First-principles data

Q: What does PBEsol+DMFT give for Mn6O (P-31m)?
A: The electronic heat capacity coefficient γ is 36.078 mJ/(mol K²).

Task: estimate the PBEsol+DMFT result for CoCuSn2 (P-6m2).
Answer: electronic heat capacity coefficient γ 8.952 mJ/(mol K²)

Q: What does r2SCAN+rVV10 give for TlHoSe2 (R-3m)?
A: The vibrational entropy (50 K) is 38.4 J/(mol K), the vibrational entropy (100 K) is 85.6 J/(mol K), the vibrational entropy (200 K) is 147.6 J/(mol K), the vibrational entropy (298 K) is 186.0 J/(mol K), the vibrational entropy (600 K) is 254.8 J/(mol K) and the vibrational entropy (1000 K) is 305.6 J/(mol K).

Q: What does PBEsol+DMFT give for Ta5Ru (C2/m)?
A: The electronic heat capacity coefficient γ is 10.026 mJ/(mol K²).

Task: estimate the DFT (r2SCAN) result for V3Ni4Pt (I4/mmm).
Answer: energy above hull 101 meV/atom, cohesive energy 5.03 eV/atom, states at Fermi level 0.91 per eV per atom, unenhanced Sommerfeld coefficient 17.12 mJ/(mol K²), density 10.1 g/cm³ and formation energy with spin-orbit coupling -0.244 eV/atom

Q: What does DFT (r2SCAN) give for Zn2Sn (Imm2)?
A: The energy above hull is 94 meV/atom, the cohesive energy is 1.97 eV/atom, the states at Fermi level is 0.27 per eV per atom, the unenhanced Sommerfeld coefficient is 1.89 mJ/(mol K²), the density is 7.09 g/cm³ and the formation energy with spin-orbit coupling is 0.095 eV/atom.

Q: What does DFT (r2SCAN) give for Sc6GeAs2S3 (C2/m)?
A: The energy above hull is 12 meV/atom, the cohesive energy is 5.32 eV/atom, the states at Fermi level is 0.29 per eV per atom, the unenhanced Sommerfeld coefficient is 8.2 mJ/(mol K²) and the density is 4.23 g/cm³.

Q: What does PET-OMAD-S (machine-learned potential) give for MgNb2B6 (P6/mmm)?
A: The lowest optical phonon at the zone centre (negative if imaginary) is 215.0 cm⁻¹, the mean linear thermal expansion coefficient at 300 K is 6.033 10⁻⁶/K, the mean Grüneisen parameter at 300 K is 1.355, the heat capacity at constant pressure at 300 K is 146.07 J/(mol K) and the entropy at 298.15 K is 111.51 J/(mol K).

Q: What does r2SCAN+rVV10 give for a-As46Se33Si21 (remark: a learned potential made the glass)?
A: The vibrational entropy at 300 K is 4.23 k_B per atom and the zero-point energy is 35.5 meV/atom.

Task: estimate the r2SCAN+rVV10 result for Ag2SBr2 (C2/m).
Answer: energy above hull 63 meV/atom, cohesive energy 2.76 eV/atom, states at Fermi level 0.28 per eV per atom, unenhanced Sommerfeld coefficient 3.30 mJ/(mol K²) and density 5.70 g/cm³

Q: What does r2SCAN, harmonic give for Li4Cu2AsP (Pmn2_1)?
A: The ratio of the lowest phonon gap's upper edge to its lower (1 if there is no gap) by r2SCAN is 1.15, the zero-point energy by r2SCAN is 42.7 meV per atom and the vibrational entropy at 298 K by r2SCAN is 228.0 J/(mol K).

Q: What does DFT (r2SCAN) give for Pd7Pt4Ag (P-3m1)?
A: The energy above hull is 16 meV/atom, the cohesive energy is 4.55 eV/atom, the states at Fermi level is 1.46 per eV per atom, the unenhanced Sommerfeld coefficient is 41.3 mJ/(mol K²), the density is 14.87 g/cm³ and the formation energy with spin-orbit coupling is -0.032 eV/atom.

Task: estimate the DFT (r2SCAN) result for TlIO4 (I4_1/a).
Answer: isochoric heat capacity (50 K) 51.6 J/(mol K), isochoric heat capacity (100 K) 78.6 J/(mol K), isochoric heat capacity (200 K) 105.6 J/(mol K), isochoric heat capacity (298 K) 120.0 J/(mol K), isochoric heat capacity (600 K) 139.2 J/(mol K) and isochoric heat capacity (1000 K) 145.2 J/(mol K)

Q: What does DFT (r2SCAN) give for SrSbF5 (P2_1/c)?
A: The isochoric heat capacity (50 K) is 46.2 J/(mol K), the isochoric heat capacity (100 K) is 91.0 J/(mol K), the isochoric heat capacity (200 K) is 135.8 J/(mol K), the isochoric heat capacity (298 K) is 154.0 J/(mol K), the isochoric heat capacity (600 K) is 168.7 J/(mol K) and the isochoric heat capacity (1000 K) is 172.2 J/(mol K).

Task: estimate the PET-OMAD-S (machine-learned potential) result for nisbite (NiSb2).
Answer: lowest optical phonon at the zone centre (negative if imaginary) 83.70 cm⁻¹, mean linear thermal expansion coefficient at 300 K 14.37 10⁻⁶/K, mean Grüneisen parameter at 300 K 2.053, heat capacity at constant pressure at 300 K 73.35 J/(mol K) and entropy at 298.15 K 110.82 J/(mol K)

Q: What does DFT (r2SCAN) give for Rh2FeSi (Cmcm)?
A: The energy above hull is 76 meV/atom, the cohesive energy is 5.59 eV/atom, the states at Fermi level is 0.45 per eV per atom, the unenhanced Sommerfeld coefficient is 4.24 mJ/(mol K²) and the density is 9.09 g/cm³.

Q: What does PET-OMAD-S (machine-learned potential) give for Cd2HgZnS4 (P-4m2)?
A: The lowest optical phonon at the zone centre (negative if imaginary) is 26.69 cm⁻¹, the mean linear thermal expansion coefficient at 300 K is 4.463 10⁻⁶/K, the mean Grüneisen parameter at 300 K is 0.516, the heat capacity at constant pressure at 300 K is 185.36 J/(mol K) and the entropy at 298.15 K is 292.96 J/(mol K).

Q: What does DFT (r2SCAN) give for GdOs2Al2B (P4/mmm)?
A: The energy above hull is 15 meV/atom, the cohesive energy is 6.17 eV/atom, the states at Fermi level is 0.35 per eV per atom, the unenhanced Sommerfeld coefficient is 4.98 mJ/(mol K²), the density is 10.36 g/cm³ and the formation energy with spin-orbit coupling is -0.549 eV/atom.

Q: What does a learned potential, harmonic, on a structure that the potential relaxed and DFT didn't give for PbYCuS3 (Pnma) (element: Pb)?
A: The ratio of the lowest phonon gap's upper edge to its lower (1 if there is no gap) by a learned potential is 1.09, the zero-point energy by a learned potential is 31.2 meV per atom, the vibrational entropy at 298 K by a learned potential is 215.4 J/(mol K), the mean frequency of Pb's vibrations by a learned potential is 51 cm⁻¹ and the root-mean-square displacement of Pb along one axis at 298 K by a learned potential is 0.155 Å.

Q: What does DFT (PBEsol) give for GaBiO4 (Cmmm)?
A: The mean linear thermal expansion coefficient at 300 K is 5.383 10⁻⁶/K, the mean Grüneisen parameter at 300 K is 0.960, the heat capacity at constant pressure at 300 K is 118.38 J/(mol K) and the entropy at 298.15 K is 126.60 J/(mol K).

Q: What does DFT (r2SCAN) give for Ca4PtCu3 (Pmm2)?
A: The energy above hull is 23 meV/atom, the cohesive energy is 3.57 eV/atom, the states at Fermi level is 0.39 per eV per atom, the unenhanced Sommerfeld coefficient is 7.28 mJ/(mol K²), the density is 4.84 g/cm³ and the formation energy with spin-orbit coupling is -0.349 eV/atom.

Q: What does PBEsol+DMFT give for CoPdInSb (Pmn2_1)?
A: The electronic heat capacity coefficient γ is 5.608 mJ/(mol K²).

Q: What does r2SCAN+rVV10 give for TlH2TeBr8 (P-1)?
A: The energy above hull is 72 meV/atom, the cohesive energy is 2.15 eV/atom, the states at Fermi level is 0.33 per eV per atom, the unenhanced Sommerfeld coefficient is 9.4 mJ/(mol K²), the density is 4.48 g/cm³ and the formation energy with spin-orbit coupling is -0.352 eV/atom.

Q: What does DFT (r2SCAN) give for Ti2S (P-3m1)?
A: The lowest optical phonon at the zone centre (negative if imaginary) is 177.2 cm⁻¹, the mean linear thermal expansion coefficient at 300 K is 7.798 10⁻⁶/K, the thermal expansion coefficient across the c axis at 300 K is 5.613 10⁻⁶/K, the thermal expansion coefficient along the c axis at 300 K is 12.17 10⁻⁶/K, the mean Grüneisen parameter at 300 K is 1.355 and the heat capacity at constant pressure at 300 K is 67.11 J/(mol K).
Experimentally, Ti2S (η) has a linear thermal expansion coefficient of 10.5 10⁻⁶/K (293 K).